We ran r²SCAN+rVV10 on Mg2CdSe3 (space group Cmc21) and found that its mean refractive index change per unit pressure is 0.28 10⁻³ per GPa, its stress-optical constant C_max is 15.32 per TPa, its highest AO figure of merit for longitudinal acoustic waves is 0.68 10⁻¹⁵ s³/kg and its largest Brillouin scattering figure of merit n⁷p²/ρv is 20.1 10⁻⁹ m² s/kg.
We ran r²SCAN+rVV10 on PbIn2S4 (space group Pnma, No. 62) and found that its mean refractive index change per unit pressure is 14.44 10⁻³ per GPa, its stress-optical constant C_max is 67.25 per TPa, its highest AO figure of merit for longitudinal acoustic waves is 130.62 10⁻¹⁵ s³/kg and its largest Brillouin scattering figure of merit n⁷p²/ρv is 277 10⁻⁹ m² s/kg.